Simulation summary

| compound | space group | case | theory | average isomer shift relative to Ru metal [mm/s] |
|---|---|---|---|---|
| Mn5Ru3 | Cmmm | 99Ru Mössbauer spectrum | r2SCAN meta-GGA | -0.05 |